Simulation summary

r2SCAN+rVV10 gives MoSe₂O₇ in C2 a cell volume V of 297.4 Å³ and a number of atoms in the cell of 20. r2SCAN+rVV10 gives NbO₂F (niobium dioxyfluoride) in P3₁21 a unit cell volume (12 atoms) of 178.9 Å³. r²SCAN predicts that NaAu (sodium auride) in Cmcm has a cell volume V (8 atoms) of 184.1 Å³ and a volume per atom of 23.01 Å³. GGA-PBE gives CuPbAlAs2 in Pmmm a cell volume V (5 atoms) of 133.1 Å³. r²SCAN gives Cr₆B in P4₂/nmc a unit-cell volume of 646.8 Å³ and a number of formula units Z of 8. HSE gives Be2SeS in P-4m2 a unit cell volume of 62.48 Å³ and a number of atoms in the cell of 4. GGA-PBEsol predicts that Ti₃Ir₃Al₂ in P4/mmm has a unit cell volume of 117.1 Å³ and a number of atoms in the cell of 8. r²SCAN gives rhombohedral Lu₆MoO₁₂ a cell volume (hexagonal axes) of 731.9 Å³, a number of formula units Z of 3 and a volume per atom of 12.84 Å³. GGA-PBE gives InSb (indium(III) antimonide) in P4/mmm a unit cell volume (2 atoms) of 56.28 Å³. GGA-PBEsol gives MgScNiCu in F-43m a cell volume of 240.7 Å³ and a number of atoms in the cell of 16. LDA gives GeTe₂ (germanium ditelluride) in Pbcn a unit cell volume of 338.5 Å³ and a number of formula units Z of 4. GGA-PBEsol gives CrPd3 in I4/mmm a unit cell volume (16 atoms) of 225.7 Å³.